Simulation summary

- AsCoSc₂ (#38): HSE06 average DOS within approximately ±0.4 eV of the Fermi level 0.190 states/eV per atom
- LiO₆SbW (#60), (130) slab, top layer a half-occupied layer of O, then a half-occupied layer of O and O: r2SCAN filled surface-state level above E_v 0.22 eV, onset of empty surface states below the bulk CB edge 0.17 eV, mean in-plane tensile surface stress -0.1 N/m
- Br₆CaOs (#12), 189Os Mössbauer spectrum: r2SCAN+rVV10 Os IS (vs. 189Ir source) 0.98 mm/s
- Ag₃Cl₄Cs (#65): HSE06 calculated minimum direct band gap 2.47 eV, calculated band-gap energy (incl. SOC) 2.25 eV
- Br₆IrK₂Na (#148): r2SCAN+rVV10 electron effective mass m* 1.10 m₀
- Sr6SiGeO2 (Imm2), at 0.5 GPa: r2SCAN (remark: without LO-TO splitting) highest phonon wavenumber at q = 0 (without LO–TO splitting) 356 cm^-1
- Rh₃RuSc₄ (#139): r2SCAN Im ε_inter at ħω = 3 eV 8.4, Im ε_inter at ħω = 5 eV 14
- Sr3GaGe3 (C2/m): r2SCAN ω_p 1.52 eV, root-mean-square Fermi velocity 3.26 ×10⁵ m/s, figure of merit ρ_0λ 74.7 ×10⁻¹⁶ Ω m², lowest Drude plasma frequency 1.07 eV, maximum plasma frequency 2.11 eV, resistivity scaling figure of merit ρλ for the best axis 41.8 ×10⁻¹⁶ Ω m²
- monoclinic Cr₂K₃NaO₈, (010) slab, spin polarization neglected: r2SCAN surface energy σ 0.4 J m-2
- SrCuInS3 (Cmcm): PBEsol electron effective mass m* 0.19 m₀
- AgBaF₆Ni (#5): r2SCAN+U 11 component of the elastic stiffness tensor in Voigt notation 81.7 GPa, 12 component of the elastic stiffness tensor in Voigt notation 50.8 GPa, 13 component of the elastic stiffness tensor in Voigt notation 47.6 GPa, 22 component of the elastic stiffness tensor in Voigt notation 92.2 GPa, 23 component of the elastic stiffness tensor in Voigt notation 48.1 GPa, 33 component of the elastic stiffness tensor in Voigt notation 66.1 GPa
- Ni₃O₂₄P₆Sb₂V (#146): r2SCAN+U shifted to the HSE06 gap calculated onset energy in excess of the band gap E_g 0.06 eV, lowest photon energy with direct absorption coefficient α_dir ≥ 10 μm⁻¹ 1.95 eV, direct-transition absorption coefficient α(589 nm) 5.8 per μm, maximum theoretical PV efficiency for a 0.5-micrometer-thick absorber (direct absorption only) 25.2 %
- Cs₃IrO₆Rb₂ (#12): r2SCAN saturation magnetic polarisation J_s 0.095 T, spin polarization ratio at the Fermi level 100 %
- NaCl-type GaTe, Au(Ga) center, 1/16 substitution: PBEsol (remark: doubtful) substitution energy 0.2 eV
- chalcopyrite As₂MgSn, Mg(Sn) center, growth conditions giving the lowest defect formation energy: r2SCAN+rVV10 with HSE06 band edges E_form at the VBM (q = 0) 2.38 eV, E_form at the VBM (q = -1) 2.44 eV, E_form at the VBM (q = -2) 2.84 eV
- Fm-3m SrF2(110) on Pnma Sb2Se3(100): r2SCAN+rVV10 ideal work of separation (W_sep) 0.271 J m-2, d_min (film–substrate) 2.80 Å, interface dipole potential -0.545 eV